Calculated properties

At the DFT-HSE06 level, tetragonal Cu3Li4 (I4/mmm) shows a unit-cell volume of 203.5 Å³, a number of formula units Z of 2 and a volume per atom of 14.54 Å³.
At the DFT-r2SCAN level, monoclinic Rb2TeBr2Cl2I2 (C2/m) shows a unit-cell volume of 675.3 Å³ and a number of atoms in the cell of 18.
At the DFT-r2SCAN level, tetragonal Pd6TaY (P4/mmm) shows a unit-cell volume (8 atoms) of 129.0 Å³.
According to vdW-DF-C09, monoclinic HfTl2Cl4IBr (Cm) has a unit-cell volume (18 atoms) of 524.1 Å³ and a volume per atom of 29.12 Å³.
At the DFT-r2SCAN level, HfAgGe2 (P4/nmm) shows a unit-cell volume of 141.9 Å³ and a number of atoms in the cell of 8.
At the DFT-PBEsol level, cubic ZrLi3NaSe4 (P-43m) shows a unit-cell volume (9 atoms) of 244.4 Å³.
According to DFT-r2SCAN, hexagonal AgHoO2 (P6_3/mmc) has a unit-cell volume (8 atoms) of 129.5 Å³.
According to revTPSS, orthorhombic TiAsTe (Immm) has a unit-cell volume (12 atoms) of 236.9 Å³ and a volume per atom of 19.74 Å³.
At the DFT-HSE06 level, Cd2SiO4 (Fddd) shows a unit-cell volume of 705.6 Å³ and a number of atoms in the cell of 56.
At the DFT-r2SCAN level, hexagonal AlNi2Nb (P6_3/mmc) shows a unit-cell volume of 107.2 Å³ and a number of atoms in the cell of 8.
According to DFT-HSE06, orthorhombic Cd3MgTe2Se2 (Cmm2) has a unit-cell volume of 503.4 Å³ and a number of atoms in the cell of 16.
At the PET-OMAD-S (machine-learned potential) level, tetragonal HfPbO2S (P4/mmm) shows a unit-cell volume (Z = 1) of 85.08 Å³.
According to DFT-PBEsol, trigonal VWN2 (P-3m1) has a unit-cell volume of 36.93 Å³ and a number of formula units Z of 1.
According to OFR2, cubic SnTi3 (Pm-3m) has a unit-cell volume (4 atoms) of 70.43 Å³.
According to DFT-r2SCAN, monoclinic Li3NaH4Se4 (C2) has a unit-cell volume of 473.2 Å³, a number of formula units Z of 2 and a volume per atom of 19.71 Å³.
According to DFT (LDA), full-Heusler SnNi2Nb has a unit-cell volume (Z = 4) of 223.6 Å³ and a volume per atom of 13.97 Å³.
At the r2SCAN+rVV10 level, monoclinic MoZrTi2S8 (C2/m) shows a unit-cell volume (24 atoms) of 479.1 Å³.
According to DFT-r2SCAN, Li9Ni4Sn11 (Cmmm) has a unit-cell volume (Z = 2) of 882.7 Å³ and a volume per atom of 18.39 Å³.
According to PET-OMat-S+D3(BJ) (machine-learned potential), orthorhombic HfLi2K2Te4 (C222) has a unit-cell volume (18 atoms) of 578.1 Å³ and a volume per atom of 32.11 Å³.
At the DFT-r2SCAN level, tetragonal RuMo2Sb7 (I4/mmm) shows a unit-cell volume of 866.4 Å³ and a number of atoms in the cell of 40.
According to DFT-PBEsol, trigonal PtRbO6Cl (P312) has a unit-cell volume (9 atoms) of 130.9 Å³ and a volume per atom of 14.55 Å³.
According to vdW-DF3-opt1, cubic CaZrO3 (Pm-3m) has a unit-cell volume (Z = 1) of 69.12 Å³ and a volume per atom of 13.82 Å³.
At the r2SCAN+rVV10 level, monoclinic MoWRe2Te8 (Pm) shows a unit-cell volume (12 atoms) of 312.5 Å³.
At the DFT-r2SCAN level, monoclinic PbLi2O3 (C2/c) shows a unit-cell volume (48 atoms) of 521.3 Å³.